Simulation summary

monoclinic Li3Ca2PN4 in P21, gap: HSE06, wavelength: 589, thickness: 500 / r2SCAN with independent particles and HSE06's gap, at 589 nm / refractive index at 589 nm, if that lies below the direct gap 2.15 / birefringence at 589 nm, if that lies below the direct gap 0.084